DFT results

the m-lithium zirconium oxide(101̄) surface was studied in r²SCAN+rVV10, where its VBM depth below vacuum equals 5.35 eV.
the Ba₄Zr₃S₁₀(001) surface in I4/mmm, tetragonal (terminated by S over Ba, from the bulk band edges) was studied in r²SCAN+rVV10, where its VBM depth below vacuum equals 4.47 eV.
the Sr₂ZnAsN(001) surface in P2₁/m, monoclinic (terminated by Sr over As, from the bulk band edges) was studied in HSE06, where its VBM depth below vacuum equals 2.53 eV.
The (31-1) surface of Ca2CrVO7 in Cm (ending in half a plane of O over O, half a plane of O and Ca, from the bulk band edges) was studied in r²SCAN+U, where its VBM depth below vacuum equals 5.83 eV.
Within rVV10, a sheet of Ca2CdI6 in P-31m (4 layers) is found to have a VBM depth below vacuum of 6.54 eV.
Within r²SCAN, the (100) surface of LaCuMnSe3 in P21/m (ending in Se over Mn, Se and La, from the bulk band edges) is found to have a VBM depth below vacuum of 5.58 eV.
the BiTiNbO₆(110) surface in Pna2₁, orthorhombic was studied in r²SCAN, where its VBM depth below vacuum equals 5.83 eV.
Within TM, K substituting for Li in a sheet of Li2PdI6 (1 in 8) is found to have a VBM depth below vacuum of 6.27 eV.
the CsNiCl3-type rubidium cobalt trichloride(112̄0) surface (6.9 Å thick) was studied in HISS (remark: doubtful: this k-mesh is coarse for a metal), where its VBM depth below vacuum equals 7.83 eV.
Within r²SCAN, the K₂HgGeTe₄(100) surface in I4̄2m, tetragonal is found to have a VBM depth below vacuum of 5.40 eV.
the Sn₂SiS₄(010) surface in P2₁/c, monoclinic (terminated by S over S and S, from the bulk band edges) was studied in r²SCAN+rVV10, where its VBM depth below vacuum equals 6.01 eV.
Within HSE06, the indium manganite(101̄1) surface in P6₃/mmc, hexagonal (terminated by half a plane of In over 2 O, from the bulk band edges) is found to have a VBM depth below vacuum of 5.35 eV.
Within HSE06, the (100) surface of Sn2WO5 in P21/c (ending in O over Sn, from the bulk band edges) is found to have a VBM depth below vacuum of 6.13 eV.
Within HSE06, the discandium trisulfide(0001) surface in R3̄, rhombohedral (terminated by half a plane of Sc over 3 S, from the bulk band edges) is found to have a VBM depth below vacuum of 4.76 eV.
Within r²SCAN+rVV10, the Sc₂TeSe₂(011) surface in Immm, orthorhombic is found to have a VBM depth below vacuum of 5.75 eV.
the Ag₂AlBO₄(100) surface in I4̄, tetragonal (7.2 Å thick) was studied in GGA-PBEsol, where its VBM depth below vacuum equals 5.57 eV.
Within r²SCAN, the titanium niobate(010) surface in Cm, monoclinic (terminated by TiNb₂O₇ over TiNb₂O₇, from the bulk band edges) is found to have a VBM depth below vacuum of 6.96 eV.
Within r²SCAN+rVV10, the V₂Te₂O₉(010) surface in Fdd2, orthorhombic is found to have a VBM depth below vacuum of 8.70 eV.
the copper tantalum telluride(001) surface in I4̄c2, tetragonal was studied in r²SCAN, where its VBM depth below vacuum equals 4.78 eV.
the γ-manganese(IV) oxide(001) surface in C2/m, monoclinic (terminated by O over Mn, from the bulk band edges) was studied in HSE06, where its VBM depth below vacuum equals 8.76 eV.
the Ba₃Sb₂O(110) surface in Pbam, orthorhombic (terminated by Ba over Ba and Sb, from the bulk band edges) was studied in HSE06, where its VBM depth below vacuum equals 2.83 eV.
A 2D form of HfSSe in C2/m, monoclinic (5-layer stack) was studied in r²SCAN+D3(BJ), where its VBM depth below vacuum equals 6.12 eV.
Within r²SCAN, the (010) surface of La(SO4)Cl in P21/c (ending in O (out of SO2) over Cl, SO (out of SO2), O, O, La, La, O, O and SO2, from the bulk band edges) is found to have a VBM depth below vacuum of 8.80 eV.
Within TM, the cristobalite-type germanium(IV) oxide(100) surface in P4₁2₁2, tetragonal (5.0 Å thick) is found to have a VBM depth below vacuum of 8.28 eV.
the MgBe₂S₃(010) surface in Cc, monoclinic (terminated by MgBeS over S, from the bulk band edges) was studied in HSE06, where its VBM depth below vacuum equals 6.66 eV.
the Ba₂Ni₃O₈(110) surface in C2/m, monoclinic (terminated by O over O and Ba, from the bulk band edges) was studied in HSE06, where its VBM depth below vacuum equals 4.99 eV.
the TiSnO₄(100) surface in I4₁md, tetragonal (terminated by O over TiSnO₂, from the bulk band edges) was studied in r²SCAN, where its VBM depth below vacuum equals 7.68 eV.
Within TM, a 2D form of Sn₂TeS₆ in P3̄1m, trigonal (1 ML) is found to have a VBM depth below vacuum of 6.09 eV.
The (11-1) surface of Cs2GeSe4 in C2/m (ending in Cs over Se, from the bulk band edges) was studied in r²SCAN+rVV10, where its VBM depth below vacuum equals 4.32 eV.
The (10-11) surface of CdCl2-type NiI2 in R-3m (ending in I over Ni, from the bulk band edges) was studied in HSE06, where its VBM depth below vacuum equals 6.79 eV.
The (110) surface of CaSnF6 in Fm-3m (ending in 2 F over CaSnF2, from the bulk band edges) was studied in r²SCAN, where its VBM depth below vacuum equals 10.43 eV.
Within MS0, the (001) surface of MgPb6S7 in C2/m (9.1 Å film) is found to have a VBM depth below vacuum of 4.72 eV.